DFT results

formula & symmetry & method & volume of the conventional unit cell [Å³] & number of formula units Z \\
\hline
SiGe7 & Pmm2 & PBE & 188.1 & 1 \\
HfPb$_2$ & Cmcm & r²SCAN & 300.5 & 4 \\